Computed values

Crystal, Space group, Case, Method, Result
Sr4Ag3Au, No. 25, -, DFT-r2SCAN, elastic constant C44 20.6 GPa; elastic constant C55 16.2 GPa; elastic constant C66 18.2 GPa
M'-YTaO4, P2/c, Co on Y's site, "r2SCAN, against HSE06's band edges", donor energy level below the bottom of the conduction band 4.73 eV; acceptor charge transition level referenced to the VBM 2.07 eV; ionisation energy of the defect's deepest level with respect to the closer band edge 2.07 eV